crystal	functional	remark	theoretical gap with tail states [eV]
amorphous Si$_{0.88}$Al$_{0.12}$O$_{x}$N$_{y}$ (N/(N+O) = 0.19)	HSE06	a learned potential made the glass	5.017
amorphous Si83La17 oxynitride with 20% N	HSE06	a learned potential made the glass	4.580
amorphous Si$_{0.94}$Sc$_{0.06}$O$_{1.97}$	HSE06	a learned potential made the glass	6.325
silicon titanium oxide glass (Ti/(Si+Ti) = 0.09)	HSE06	a learned potential made the glass	5.778
amorphous Si47La36Y17 oxide	r2SCAN	a learned potential made the glass	4.477
amorphous SrO-SiO$_{2}$-La$_{2}$O$_{3}$ (44.8 mol% SiO$_{2}$ and 4.2 mol% La$_{2}$O$_{3}$, balance SrO)	HSE06	a learned potential made the glass	5.174
amorphous Si92Ti8 oxynitride with 26% N	HSE06	a learned potential made the glass	2.715
amorphous Si$_{0.95}$Sc$_{0.05}$O$_{x}$N$_{y}$ (N/(N+O) = 0.33)	HSE06	a learned potential made the glass	4.371
amorphous Si$_{0.39}$Ta$_{0.38}$Al$_{0.17}$Y$_{0.06}$O$_{x}$N$_{y}$ (N/(N+O) = 0.17)	HSE06	a learned potential made the glass	3.976
amorphous Si75Ta16Ti9 oxynitride with 39% N	HSE06	a learned potential made the glass	3.313